Within r2SCAN, InTaF6 (space group No. 166) is found to have an energy above the ground-state hull of 6 meV per atom, a cohesive energy of 5.08 eV per atom, a crystal density of 5.03 g/cm^3 and a DFT+SOC formation energy of -3.122 eV per atom.

Within r2SCAN, TiCoNiGe (space group No. 216) is found to have a magnetic moment per atom of 0.00 μ_B/atom.

Cu5ZnGe (space group No. 65) was studied in r2SCAN, where its interband part of Im ε(ω) at a photon energy of 0.5 eV equals 73, its interband part of Im ε(ω) at a photon energy of 0.75 eV equals 60, its interband part of Im ε(ω) at a photon energy of 1 eV equals 44, its interband part of Im ε(ω) at a photon energy of 1.25 eV equals 25, its interband part of Im ε(ω) at a photon energy of 1.5 eV equals 19 and its interband part of Im ε(ω) at a photon energy of 2 eV equals 9.8.

Within LDA, CoN (space group No. 216) is found to have a computed electronic band gap of 0.00 eV.